Simulation summary

* Na5LiO6 [R32]: r²SCAN50 unit cell volume (hexagonal axes) 417.5 Å³, number of formula units Z 3